DFT results

When CuHf₅Sb₃ (P6₃/mcm) is calculated with r2SCAN, the S_vib(50 K) is 42.3 J/(mol K), the S_vib(100 K) is 132.3 J/(mol K), the S_vib(200 K) is 264.6 J/(mol K), the S_vib(298 K) is 349.2 J/(mol K), the S_vib(600 K) is 504.0 J/(mol K) and the S_vib(1000 K) is 617.4 J/(mol K).
When Co₇Ti₆ (R-3m) is calculated with r2SCAN, the formation energy relative to the convex hull is 152 meV/atom, the E_coh per atom is 4.93 eV/atom, the density of states at the Fermi level is 0.85 per eV per atom, the γ_band is 26.0 mJ/(mol K²) and the mass per unit volume is 6.83 g cm⁻³.
When Al₂CuCo₃ (P3m1) (pressure: 6 GPa) is calculated with PBEsol+DMFT, the electronic specific heat coefficient is 40.164 mJ/(mol K²).
We ran r2SCAN on Nb₄SrO₆ (P4/mmm) and found that its isochoric heat capacity C_V at T = 50 K is 37 J/(mol K), its isochoric heat capacity C_V at T = 100 K is 99 J/(mol K), its isochoric heat capacity C_V at T = 200 K is 182 J/(mol K), its isochoric heat capacity C_V at T = 298 K is 221 J/(mol K), its isochoric heat capacity C_V at T = 600 K is 258 J/(mol K) and its isochoric heat capacity C_V at T = 1000 K is 268 J/(mol K).
When Ir₄MgLa₂As₃ (P-4m2) is calculated with r2SCAN, the formation energy relative to the convex hull is 83 meV/atom, the E_coh per atom is 5.52 eV/atom, the density of states at the Fermi level is 0.34 per eV per atom, the γ_band is 8.1 mJ/(mol K²), the mass per unit volume is 11.46 g cm⁻³ and the formation energy with SOC is -0.831 eV/atom.
When the (10-10) surface of TaWCo4 (P63mc) (4.0 Å film) is calculated with PBEsol+DMFT, the electronic specific heat coefficient is 81.36 mJ/(mol K²).
When YCoIn5 (P4/mmm) is calculated with PBEsol+DMFT, the electronic specific heat coefficient is 6.559 mJ/(mol K²).
When FeTeS (P2/m) is calculated with PBEsol+DMFT, the electronic specific heat coefficient is 7.803 mJ/(mol K²).
When Sr3LaMnCrO8 (Amm2) is calculated with r²SCAN+U, the S_vib(50 K) is 17 J/(mol K), the S_vib(100 K) is 71 J/(mol K), the S_vib(200 K) is 196 J/(mol K), the S_vib(298 K) is 300 J/(mol K), the S_vib(600 K) is 517 J/(mol K) and the S_vib(1000 K) is 687 J/(mol K).
We ran r2SCAN on Ir₂RhY₃ (Cmmm) and found that its formation energy relative to the convex hull is 8 meV/atom, its E_coh per atom is 6.22 eV/atom, its density of states at the Fermi level is 0.34 per eV per atom, its γ_band is 4.74 mJ/(mol K²), its mass per unit volume is 10.46 g cm⁻³ and its formation energy with SOC is -0.854 eV/atom.
We ran r2SCAN on La4Ru2Cu (Cm) and found that its formation energy relative to the convex hull is 75 meV/atom, its E_coh per atom is 4.81 eV/atom, its density of states at the Fermi level is 0.66 per eV per atom, its γ_band is 10.85 mJ/(mol K²) and its mass per unit volume is 7.14 g cm⁻³.
When Nb2PtS5 (C2/m) is calculated with r2SCAN, the formation energy relative to the convex hull is 35 meV/atom, the E_coh per atom is 5.19 eV/atom, the density of states at the Fermi level is 0.12 per eV per atom, the γ_band is 2.32 mJ/(mol K²), the mass per unit volume is 5.88 g cm⁻³ and the formation energy with SOC is -1.021 eV/atom.